Compound & Symmetry & Functional & Result \\
\hline
Hf$_{5}$Nb$_{2}$Te$_{4}$ & I4mm, tetragonal & r²SCAN+rVV10 & volume of the conventional unit cell (Z = 2) 525.1 Å³; volume per atom 23.87 Å³ \\
MgZn$_{3}$Te$_{4}$ & P-43m, cubic & DFT (PBEsol) & volume of the conventional unit cell 233.8 Å³; number of formula units Z 1; volume per atom 29.23 Å³ \\
CaSiO$_{3}$ & R-3c, rhombohedral & PBEsol+D3 & cell volume (hexagonal axes, 30 atoms) 400.2 Å³ \\
Cu2CdGeSTe3 & Cm & hybrid DFT (HSE06) & unit cell volume 423.3 Å³; number of formula units Z 2; volume per atom 26.45 Å³ \\
TaPd & Pm-3m & EAM (force field) & unit cell volume 34.73 Å³; number of atoms in the cell 2 \\
MgCdHgZnTe4 & Pm & DFT (r2SCAN) & volume of the unit cell (8 atoms) 265.3 Å³; volume per atom 33.17 Å³ \\
PtNiGe2 & Pmc21 & DFT (PBE) & conventional cell volume 122.4 Å³; number of formula units Z 2; volume per atom 15.30 Å³ \\
Au$_{2}$CuIn$_{3}$Sn$_{6}$ & P3m1, trigonal & DFT (PBEsol) & unit cell volume (12 atoms) 293.0 Å³ \\
Li$_{2}$CaSe$_{2}$ & P-3m1, trigonal & DFT (r2SCAN) & unit-cell volume (5 atoms) 105.8 Å³ \\
TaCoNiRu & Pmmm, orthorhombic & DFT (r2SCAN) & volume of the unit cell (Z = 1) 51.92 Å³ \\
RhZn2Al & I-4m2 & DFT (r2SCAN) & unit cell volume (8 atoms) 109.1 Å³ \\
CuPt-ordered In2PAs & R3m & DFT (PBEsol) & unit cell volume (hexagonal axes) 321.5 Å³; number of formula units Z 3; volume per atom 26.79 Å³ \\
NbS$_{5}$ & Cmcm, orthorhombic & r²SCAN+rVV10 & unit cell volume 507.1 Å³; number of formula units Z 4 \\
Mg2HgCo3O6 & P3m1 & DFT (PBE) & conventional cell volume (Z = 1) 128.6 Å³ \\
ZrInSeS & R3m, rhombohedral & DFT (r2SCAN) & unit cell volume (hexagonal axes) 295.7 Å³; number of formula units Z 3; volume per atom 24.64 Å³ \\
CuAs$_{2}$O$_{6}$ & C2/m, monoclinic & DFT (r2SCAN) & unit cell volume 178.7 Å³; number of atoms in the cell 18; volume per atom 9.930 Å³ \\
ZrTe$_{2}$S & P2$_{1}$/m, monoclinic & rVV10 & unit cell volume (Z = 2) 214.0 Å³ \\
TaV5Cr6 & Cmmm & DFT (r2SCAN) & volume of the unit cell 317.8 Å³; number of formula units Z 2; volume per atom 13.24 Å³ \\
Sb2(AsO4)(PO4) & P-1 & DFT (r2SCAN) & cell volume (Z = 2) 351.8 Å³ \\
PrHAt2 & R3m, no. 160 & r²SCAN+rVV10 & unit cell volume (hexagonal axes) 367.8 Å³; number of atoms in the cell 12; volume per atom 30.65 Å³ \\
TmAgF$_{4}$ & P4/nbm, tetragonal & DFT (r2SCAN) & volume of the conventional unit cell 166.0 Å³; number of atoms in the cell 12 \\
Mo2O5 & C2/c & hybrid DFT (HSE06) & unit cell volume 840.0 Å³; number of atoms in the cell 56; volume per atom 15.00 Å³ \\
LaYFe2Ge2Si4 & Amm2 & SevenNet-l3i5 (machine-learned potential) & conventional cell volume 341.3 Å³; number of atoms in the cell 20; volume per atom 17.06 Å³ \\
Ag$_{2}$CdBr$_{2}$I$_{2}$ & P1, triclinic & GFN1-xTB (tight binding) & volume of the unit cell (Z = 1) 245.2 Å³ \\